Calculated properties

ZnS, In migration by the interstitial mechanism, zinc-blende, charge +1 / r2SCAN meta-GGA (remark: this method missed its lab check) / migration energy barrier for 3D percolation: 0.39 eV
NbNiTeSe [Pmna] / r²SCAN+rVV10 / intensity reflection coefficient at 450 nm: 40 % / intensity reflection coefficient at 550 nm: 43 % / intensity reflection coefficient at 633 nm: 41 % / intensity reflection coefficient at 650 nm: 41 %
VNi6Rh2 [C2/m] / r2SCAN meta-GGA / electron occupation of the 3d subshell per vanadium atom: 3.9 / DOS-weighted average of E − EF over occupied V 3d states: -2.61 eV / electron occupation of the 3d subshell per nickel atom: 8.8 / DOS-weighted average of E − EF over occupied Ni 3d states: -2.25 eV / electron occupation of the 4d subshell per rhodium atom: 8.3 / DOS-weighted average of E − EF over occupied Rh 4d states: -3.32 eV
Si–Sr–O–N glass (38 at.% Si, 2.9 at.% Sr, 19.5 at.% O and 39.6 at.% N) / r²SCAN+rVV10 (remark: a learned potential made the glass) / density d: 3.07 g/cm^3